Calculated properties

1. W4Mo (R-3m): rev-vdW-DF2 cell volume V (hexagonal axes) 238.1 Å³, number of atoms in the cell 15